Simulation summary

When Y2Pd3CuSn4 (P-4m2) is calculated with r2SCAN, the plasma frequency is 5.14 eV, the rms Fermi velocity is 7.43 ×10⁵ m/s, the resistivity times mean free path is 14.2 ×10⁻¹⁶ Ω m², the lowest plasma frequency is 4.76 eV, the highest plasma frequency is 5.32 eV and the resistivity times mean free path along best axis is 13.1 ×10⁻¹⁶ Ω m².
When Cr₅Ta₃N₄ (P4mm) is calculated with r2SCAN, the plasma frequency is 4.21 eV, the rms Fermi velocity is 5.46 ×10⁵ m/s, the resistivity times mean free path is 16.4 ×10⁻¹⁶ Ω m², the lowest plasma frequency is 0.35 eV, the highest plasma frequency is 5.15 eV and the resistivity times mean free path along best axis is 11.0 ×10⁻¹⁶ Ω m².
We ran r2SCAN on Cs₃Ag₂ScF₉ (P3̄m1) and found that its plasma frequency is 0.51 eV, its rms Fermi velocity is 0.92 ×10⁵ m/s, its resistivity times mean free path is 211 ×10⁻¹⁶ Ω m², its lowest plasma frequency is 0.28 eV, its highest plasma frequency is 0.59 eV and its resistivity times mean free path along best axis is 170 ×10⁻¹⁶ Ω m².
When Sc3Rh5 (Cmmm) is calculated with r2SCAN, the plasma frequency is 4.20 eV, the rms Fermi velocity is 3.75 ×10⁵ m/s, the resistivity times mean free path is 11.7 ×10⁻¹⁶ Ω m², the lowest plasma frequency is 3.67 eV, the highest plasma frequency is 4.76 eV and the resistivity times mean free path along best axis is 9.19 ×10⁻¹⁶ Ω m².